r2SCAN with HSE06 band edges gives Se on Sb's site in NbFeSb (F-43m) (in the growth that favours it most) a formation energy at the VBM for charge state +1 of 0.65 eV and a formation energy at the VBM for charge state 0 of 1.91 eV.

r2SCAN with HSE06 band edges gives a missing Cu atom (v_Cu) in Cu2O3 (#43) (host decomposition products as atomic reservoirs) a formation energy at the VBM for charge state +2 of 0.89 eV and a formation energy at the VBM for charge state +1 of 0.75 eV.

r2SCAN+rVV10 with HSE06 band edges gives a missing Te atom (v_Te) in Ta6O13(TeO3)2 (#176) (optimal growth conditions for forming the defect) a formation energy at the VBM for charge state -4 of 11.19 eV.

r2SCAN with HSE06 band edges predicts that a missing S atom (v_S) in CaIn2S4 (#66) (lattice site 8k, frac. coords. 0.25 0.25 0.18, growth environment most conducive to this defect) (remark: further charges may be stable) has a formation energy at the VBM for charge state +2 of -1.18 eV, a formation energy at the VBM for charge state +1 of 0.30 eV, a formation energy at the VBM for charge state 0 of 1.44 eV, a formation energy at the VBM for charge state -1 of 3.95 eV and a formation energy at the VBM for charge state -2 of 6.37 eV.

r2SCAN with HSE06 band edges predicts that Cl at the O position (Cl_O) in Mg3Al14O24 (#8) (Wyck. 2a, frac. coords. 0.27 0 0.63, most defect-favoring growth limit) (remark: further charges may be stable) has a formation energy at the VBM for charge state +1 of -2.37 eV and a formation energy at the VBM for charge state -1 of 10.62 eV.

r2SCAN+rVV10 with HSE06 band edges gives Fe at the Mo position (Fe_Mo) in 3R-MoSe2 (optimal growth conditions for forming the defect) a formation energy at the VBM for charge state +2 of 1.44 eV, a formation energy at the VBM for charge state +1 of 1.32 eV, a formation energy at the VBM for charge state 0 of 1.65 eV, a formation energy at the VBM for charge state -1 of 2.28 eV, a formation energy at the VBM for charge state -2 of 3.35 eV and a formation energy at the VBM for charge state -3 of 4.60 eV.

r2SCAN with HSE06 band edges predicts that F at the O position (F_O) in TbBi2O4Br (#123) (optimal growth conditions for forming the defect) has a formation energy at the VBM for charge state +1 of -1.72 eV.

r2SCAN with HSE06 band edges predicts that Ni at the Pd position (Ni_Pd) in vysotskite (PdS) (#84) (Wyckoff 2c, x = 0, y = 0.5, z = 0, in the chemical potential limit that most favors the defect) has a formation energy at the VBM for charge state 0 of 0.07 eV.

r2SCAN with HSE06 band edges predicts that Ir vacancy in BiIrS (P213) (in the growth that favours it most) has a formation energy at the VBM for charge state -3 of 4.22 eV.

r2SCAN+rVV10 with HSE06 band edges predicts that N at the Te position (N_Te) in stannite-type Cu2CdSiTe4 (optimal growth conditions for forming the defect) has a formation energy at the VBM for charge state 0 of 3.83 eV and a formation energy at the VBM for charge state -1 of 3.87 eV.

r2SCAN with HSE06 band edges gives Ni on Zn's site in Zn2GaO2N (Cmc21) (in equilibrium with the phases into which the crystal would decompose) (remark: further charges may be stable) a formation energy at the VBM for charge state +1 of 1.56 eV and a formation energy at the VBM for charge state 0 of 2.74 eV.

r2SCAN with HSE06 band edges gives Si on As's site in AgCu2AsS4 (I-42m) (in the growth that favours it most) a formation energy at the VBM for charge state 0 of 0.65 eV and a formation energy at the VBM for charge state -1 of 0.69 eV.

r2SCAN+rVV10 with HSE06 band edges gives Mg at the Ga position (Mg_Ga) in CuGa3As2Te2 (#115) (defect at 2f (0.5, 0.5, 0.27), synthesis conditions under which it forms most readily) a formation energy at the VBM for charge state 0 of 0.80 eV and a formation energy at the VBM for charge state -1 of 0.83 eV.

r2SCAN with HSE06 band edges gives N at the O position (N_O) in Ta2O5 (#8) (Wyck. 2a, frac. coords. 0.32 0 0.16, most defect-favoring growth limit) (remark: further charges may be stable) a formation energy at the VBM for charge state +3 of -2.79 eV, a formation energy at the VBM for charge state +2 of -0.64 eV, a formation energy at the VBM for charge state +1 of 0.81 eV, a formation energy at the VBM for charge state 0 of 3.12 eV and a formation energy at the VBM for charge state -1 of 4.83 eV.

r2SCAN with HSE06 band edges predicts that Mg on Lu's site in Lu2Si2O7 (C2/m) (in the growth that favours it most) (remark: further charges may be stable) has a formation energy at the VBM for charge state +1 of 2.14 eV, a formation energy at the VBM for charge state 0 of 1.69 eV and a formation energy at the VBM for charge state -1 of 3.29 eV.

r2SCAN with HSE06 band edges predicts that the H interstitial (H_i) in Hf3GeO8 (#121) (optimal growth conditions for forming the defect) (remark: further charges may be stable) has a formation energy at the VBM for charge state +1 of -1.69 eV and a formation energy at the VBM for charge state -1 of 6.70 eV.

r2SCAN with HSE06 band edges gives a missing Cu atom (Va_Cu) in RbCu2VS4 (#40) (Wyck. 4a, frac. coords. 0 0 0.26, most defect-favoring growth limit) a formation energy at the VBM for charge state 0 of 1.20 eV and a formation energy at the VBM for charge state -1 of 1.31 eV.

r2SCAN with HSE06 band edges gives a Te antisite on the Mg site (Te_Mg) in Sr2MgTeO6 (#12) (optimal growth conditions for forming the defect) (remark: further charges may be stable) a formation energy at the VBM for charge state +4 of -6.21 eV, a formation energy at the VBM for charge state +3 of -4.04 eV and a formation energy at the VBM for charge state +2 of -2.50 eV.

r2SCAN with HSE06 band edges predicts that N at the As position (N_As) in clinosafflorite (CoAs2) (4e site at (0.16, 0.13, 0.83), most favorable growth conditions for the defect) has a formation energy at the VBM for charge state 0 of 3.03 eV.

r2SCAN with HSE06 band edges gives a missing Si atom (v_Si) in Cd2SnSiP4 (#82) (optimal growth conditions for forming the defect) a formation energy at the VBM for charge state +4 of 1.44 eV, a formation energy at the VBM for charge state +3 of 1.41 eV, a formation energy at the VBM for charge state +2 of 0.90 eV, a formation energy at the VBM for charge state +1 of 1.06 eV, a formation energy at the VBM for charge state 0 of 1.53 eV and a formation energy at the VBM for charge state -1 of 3.25 eV.

r2SCAN with HSE06 band edges predicts that interstitial H in RbTmP4O12 (P21/c) (in the growth that favours it most) has a formation energy at the VBM for charge state +1 of -2.43 eV and a formation energy at the VBM for charge state -1 of 6.27 eV.

r2SCAN+rVV10 with HSE06 band edges predicts that Al at the Si position (Al_Si) in CsSmSiS4 (#19) (optimal growth conditions for forming the defect) has a formation energy at the VBM for charge state +1 of 1.07 eV, a formation energy at the VBM for charge state 0 of 1.17 eV and a formation energy at the VBM for charge state -1 of 2.12 eV.

r2SCAN+rVV10 with HSE06 band edges gives Se on Cd's site in CdZnSe2 (P-4m2) (in the growth that favours it most) (remark: further charges may be stable) a formation energy at the VBM for charge state +2 of 0.91 eV, a formation energy at the VBM for charge state +1 of 1.00 eV, a formation energy at the VBM for charge state 0 of 1.47 eV, a formation energy at the VBM for charge state -1 of 3.13 eV and a formation energy at the VBM for charge state -2 of 4.77 eV.

r2SCAN with HSE06 band edges predicts that Cl at the O position (Cl_O) in Li4WO5 (#2) (Wyckoff 2i, x = 0.28, y = 0.01, z = 0.25, growth conditions giving the defect its lowest formation energy) (remark: further charges may be stable) has a formation energy at the VBM for charge state +1 of -1.71 eV, a formation energy at the VBM for charge state 0 of 2.20 eV and a formation energy at the VBM for charge state -1 of 6.81 eV.